First-principles data

r2SCAN+SOC run on intermetallic Hf3Pd2In3 (space group #189) finished: volume of the conventional unit cell = 159.8 Å³, number of formula units Z = 1
PBEsol run on Ti4RuAlC2 (titanium ruthenium aluminum carbide) (space group #187) finished: unit cell volume = 103.4 Å³, number of formula units Z = 1